| formula | symmetry | method | axial thermal expansivity (1/a)(da/dT) at room temperature [ppm/K] | coefficient of linear thermal expansion (CLTE) parallel to b at room temperature [ppm/K] | coefficient of thermal expansion (CTE) in the c direction at room temperature [ppm/K] |
|---|---|---|---|---|---|
| Ir₂SrP₂ | P3₂21 | DFT (r2SCAN) | 7.5 | 7.5 | 5.8 |
| In₅IrLa | P4/mmm | DFT (r2SCAN) | 13.0 | 13.0 | 11.9 |